formula; symmetry; theory; result
CuHg2InSe4; Cm; PET-OMAD-S (machine-learned potential); "volume of the conventional unit cell 420.4 Å³; number of formula units Z 2"
cubic perovskite BaRuO3; Pm-3m, no. 221; r²SCAN; cell volume V (5 atoms) 65.01 Å³
CaTl3; Pm-3m, no. 221; r²SCAN; "unit cell volume 112.3 Å³; number of atoms in the cell 4; volume per atom 28.08 Å³"
Fe3Al2Si3; P-1, no. 2; r²SCAN; unit cell volume (Z = 2) 191.4 Å³
Zr2MoGe2; P4/mbm, no. 127; HSE06; "unit cell volume 176.6 Å³; number of atoms in the cell 10"
ordered K0.5Li0.5Ta0.5Nb0.5O3; R3, no. 146; GGA-PBEsol; "volume of the conventional unit cell (hexagonal axes) 366.2 Å³; number of atoms in the cell 30; volume per atom 12.21 Å³"
Ga4SeS5; Cm; HSE06+D3(BJ); "cell volume 396.0 Å³; number of atoms in the cell 20"
Sr4CuAuAs2; P4/mmm, no. 123; GGA-PBEsol; "unit cell volume 209.8 Å³; number of formula units Z 1; volume per atom 26.23 Å³"